According to DFT-r2SCAN, BaRhO3 (space group Pm-3m) has a magnitude of the spin polarization at the Fermi level of 75 % and an energetic preference for ferromagnetism over the lowest-lying alternative ordering of 11 meV per magnetic atom.
According to DFT-r2SCAN, FeIr3 (space group I4/mmm) has a magnitude of the spin polarization at the Fermi level of 1 %.
According to DFT-r2SCAN, EuMn2Ge2 (space group I4/mmm) has a magnitude of the spin polarization at the Fermi level of 32 %.
At the DFT-r2SCAN level, NpVB4 (space group Pbam) (remark: the magnetic order is undecided) shows a magnitude of the spin polarization at the Fermi level of 77 %.